Simulation summary

Compound & Space group & Method & Remark & Result \\
\hline
Hf2Ir3Zn2 & C2/m, no. 12 & r2SCAN meta-GGA & - & resistivity–mean free path product along the worst axis 20.1 ×10⁻¹⁶ Ω m² \\
NaPbInCl6 & P-31c, no. 163 & r2SCAN shifted to the HSE06 gap + SOC & - & threshold energy for direct absorption of 1 per micrometer 3.86 eV; computed E_onset − E_g 0.04 eV; threshold energy for direct absorption of 10 per micrometer 4.02 eV; coefficient of direct absorption for 589 nm light 0.00 per μm; ideal solar cell efficiency η (thickness L = 0.5 μm, direct absorption) 0.1 % \\
amorphous Sb-Se-Ge (47 at.% Se and 5 at.% Ge, balance Sb) & - & r2SCAN with HSE06's shift & a learned potential made the glass & n(1550 nm) 3.795 \\
ScTi4Te8 & R-3m, no. 166 & r2SCAN+rVV10 & - & EFG V_zz (Sc) 0.72 ×10²¹ V/m²; EFG asymmetry (Sc) 0.00; size of the Sc NMR quadrupolar coupling C_Q 3.84 MHz; maximum scandium nuclear quadrupole resonance (NQR) frequency 0.824 MHz \\